Simulation summary

| Formula | Space group | Theory | Remark | Result |
|---|---|---|---|---|
| MgHg₂CdSe₄ | I4̄2m | r²SCAN+rVV10 and r²SCAN | signs depend on the cell's orientation | piezoelectric stress coefficient (e14) 0.36 C/m²; piezoelectric stress coefficient (e36) 0.29 C/m² |
| ZnMnFe₄O₈ | F4̄3m | r²SCAN+U and HSE06 | signs depend on the cell's orientation | piezoelectric stress coefficient (e14) 0.13 C/m² |
| ordered Cd₀.₅Zn₀.₅O | Pmn2₁ | DFT-r2SCAN | signs depend on the cell's orientation | piezoelectric stress coefficient (e15) 0.98 C/m²; piezoelectric stress coefficient (e24) -0.89 C/m²; piezoelectric stress coefficient (e31) 0.88 C/m²; piezoelectric stress coefficient (e32) -0.92 C/m²; piezoelectric stress coefficient (e33) 0.22 C/m² |
| Ba₃Y₄O₉ | R32 | DFT-r2SCAN | signs depend on the cell's orientation | piezoelectric stress coefficient (e11) -0.05 C/m²; piezoelectric stress coefficient (e14) 0.19 C/m² |